| Crystal | Space group | System | Theory | Remark | Result |
|---|---|---|---|---|---|
| rock-salt barium selenide | - | substitutional arsenic on the selenium site | r2SCAN+rVV10 with HSE06 band edges | - | (3+/+) charge transition level above the VBM 0.24 eV; (3+/+) charge transition level below the CBM 2.56 eV; (+/0) charge transition level above the VBM 0.55 eV; (+/0) charge transition level below the CBM 2.26 eV; (0/-) charge transition level above the VBM 1.38 eV; (0/-) charge transition level below the CBM 1.43 eV |
| rhombohedral germanium telluride | - | substitutional sodium on the germanium site | r2SCAN+rVV10 with HSE06 band edges | - | (0/-) charge transition level above the VBM 0.00 eV; (0/-) charge transition level below the CBM 0.72 eV |
| chalcopyrite BeP2Sn | - | beryllium vacancy | HSE06 | further charges may be stable | (2+/+) charge transition level above the VBM 0.41 eV; (2+/+) charge transition level below the CBM 1.23 eV; (+/0) charge transition level above the VBM 0.71 eV; (+/0) charge transition level below the CBM 0.93 eV; (0/2-) charge transition level above the VBM 0.90 eV; (0/2-) charge transition level below the CBM 0.75 eV |
| Zn4P6N12S | I-43m | S on Zn's site | DD-RSH-CAM | - | (3+/2+) charge transition level above the VBM 0.78 eV; (3+/2+) charge transition level below the CBM 6.07 eV; (2+/+) charge transition level above the VBM 1.57 eV; (2+/+) charge transition level below the CBM 5.28 eV; (+/0) charge transition level above the VBM 2.14 eV; (+/0) charge transition level below the CBM 4.71 eV |